Simulation summary

1. HfRh$_3$H (space group No. 221): r²SCAN calculated band gap 0.00 eV